DFT results

MnWO4 [P2/c] / r2SCAN+U / largest atomic moment 4.18 μB / magnetisation 0.00 T / lead of parallel spins over the best other order -6 meV per magnetic atom; vs lab value: ordered moment = 4.42 μB (for Mn)
Ni2ZrYP2 [P6_3/mmc] / r2SCAN / unscreened plasma energy of free electrons 3.17 eV / least unscreened plasma energy over polarisations 2.80 eV / lowest plasmon 17.91 eV / sunlight absorbed by an opaque piece 54 % / daylight through a 10 nm film 38 % / width of hyperbolic range 0.07 eV
Y3GaS6 [Cmc21], (110) surface, ending in S over Y, from the bulk band edges / r2SCAN / surface ionization energy 6.0 eV
CdLiLaAs2 [P3m1], under biaxial strain of +1.5% in the (0001) plane, other dimensions fixed / r2SCAN (remark: doubtful) / mean electron mass 0.23 m_e
Sr2LaMoO6 [P21/c] / r2SCAN+U shifted to the HSE06 gap / refractive index at 589 nm (at 27° from c) 2.18 / refractive index at 589 nm (at 20° from b) 2.22 / refractive index at 589 nm (at 53° from a) 2.26
Au9Mg2 [C2/m] / r2SCAN / nearest neighbours (Au–Au) 2.85 Å / nearest neighbours (Mg–Au) 2.85 Å
Fm-3m Cu(100) on C2221 Y3TaO7(010) / r2SCAN+rVV10 (remark: this method failed a lab check: work of separation) / work of separation 0.968 J/m²
SnCo3Te5 [P2/m] / r2SCAN / nearest neighbours (Co–Te) 2.49 Å / nearest neighbours (Co–Sn) 2.61 Å
V2Sc2O7 [Fd-3m] / r2SCAN+U / energy of formation -3.1 eV/atom
Pt2Ni6Fe [C2/m] / r2SCAN + SOC / spin magnetisation 0.88 T
CaTaRh2 [P4/mmm] / r2SCAN / volume 18 Å³/atom
MnGeO4 [Pmn2_1] / r2SCAN / energy of formation -1.9 eV/atom